formula & space group & system & functional & remark & formation energy [eV/atom] \\
\hline
InGaAlP2As & Cm & - & LDA & - & -0.38 \\
Ca2NBr & R-3m & - & r2SCAN & - & -1.64 \\
RbAsOF2 & P212121 & - & r2SCAN & - & -2.23 \\
InPd6Te & P4/mmm & - & r2SCAN+SOC & - & -0.35 \\
PdPtCu3 & C2/m & - & r2SCAN & - & -0.12 \\
Bi3O4I & P4/mmm & - & LDA & - & -1.46 \\
Cr3PdN & P-4m2 & - & r2SCAN & - & -0.38 \\
RbBeUS4 & P21/m & - & r2SCAN & - & -1.46 \\
TiCo2Cu & Fm-3m & - & r2SCAN & - & -0.09 \\
LaAlY2Ag4 & P4/mmm & 1/1 SL & PBEsol & - & -0.22 \\
NdCoAsO & P4/nmm & - & r2SCAN & - & -1.91 \\
CaTe2O5 & P21/c & - & r2SCAN & - & -1.76 \\
NASICON Na4Hf2Si3O12 & - & - & r2SCAN & - & -3.03 \\
RbKAu2F8 & I-4 & - & r2SCAN & - & -1.93 \\
K2TeBr4I2 & I4/m & - & r2SCAN & - & -1.19 \\
YNiSb & F-43m & - & PET-OMat-S (machine-learned potential) & - & -0.90 \\
CsCaTmBr6 & P312 & - & r2SCAN+rVV10 & - & -2.18 \\
InAl3AsSb3 & Cm & - & LDA & doubtful: it includes the strain energy of another functional's geometry & -0.21 \\
Ti3Sn & Pm-3n & - & r2SCAN & - & -0.34 \\
Pd8ZnAl2 & Immm & - & r2SCAN & - & -0.56 \\
CaMg2Rh2 & P4/mbm & - & r2SCAN & - & -0.39 \\
Au2PdInSb & P3m1 & - & r2SCAN+SOC & - & -0.15 \\
MgZrIrCo & F-43m & - & TPSS & doubtful: it includes the strain energy of another functional's geometry & -0.46 \\
filled skutterudite NdPt4Ge12 & - & - & r2SCAN & - & -0.39 \\
Pd4NiAuIn6 & I4/mmm & - & MS-PBEl & doubtful: it includes the strain energy of another functional's geometry & -0.38 \\
BaSn4Te5 & Immm & - & r2SCAN+rVV10 & - & -0.60 \\
Ca2IrCuC & P4/mmm & - & SOGGA & - & -0.04 \\
Sr2V3O9 & Cc & - & r2SCAN+U+rVV10 & - & -2.84 \\
ScCr2GeS6 & R3 & - & r2SCAN & - & -1.05 \\
ZnAl2GeN4 & I-42m & - & r2SCAN & - & -0.97 \\
BaCaSn2O6 & R32 & - & r2SCAN & - & -2.46 \\
K2PdSe10 & Pbam & - & rev-vdW-DF2 & - & -0.37 \\